Simulation summary

C₄Mg₃O₁₂Sn in R32, rhombohedral | r2SCAN | mean electronic permittivity 3.09
AuGe₂Zr in P4/nmm, tetragonal | r2SCAN | field gradient Vzz (Zr) 0.07 ×10²¹ V/m² | field gradient's asymmetry (Zr) 0.00
HfNi₅Pt₆ in Cmmm, orthorhombic | r2SCAN | states at Fermi level with spin-orbit coupling 0.88 per eV per atom | cohesive energy with spin-orbit coupling 5.36 eV/atom
HfMn₃Pt₁₂ in P4/mmm, tetragonal | r2SCAN (remark: metallic, and in good metals electrons carry most of the heat) | bulk over shear modulus 2.46 | longitudinal sound speed 4.42 km/s | transverse sound speed 2.27 km/s | mean sound speed 2.54 km/s | Debye temperature 305 K | minimum lattice thermal conductivity 0.81 W/(m K)
Cu₃O₄P(101̄2) slab in P3̄m1, trigonal, top layer 2 Cu (out of Cu₂O₂), then O, 2 O (out of Cu₂O₂) and Cu, from the bulk band edges | r2SCAN | surface electron affinity 4.49 eV
Ba₃FeO₇Sb in I4mm, tetragonal | r2SCAN | Neel temperature 293 K | mean field temperature 676 K | Curie Weiss temperature -625 K | magnon bandwidth 75 meV | fastest magnon speed 33 km/s | slowest magnon speed 0.18 km/s
Hf₂N₂Ni in I4/mmm, tetragonal | r2SCAN | density 12.62 g/cm³ | energy above competing phases -25 meV/atom | cohesive energy 6.95 eV/atom | states at Fermi level 0.33 per eV per atom
CsO₈P₂W in C2/m, monoclinic | r2SCAN+U shifted to the HSE06 gap | calculated onset above band gap 0.12 eV | onset of direct absorption at 10 per μm 3.45 eV | direct absorption at 589 nm 1.1 per μm | efficiency of an ideal solar cell 0.5 μm thick by direct absorption 11.3 %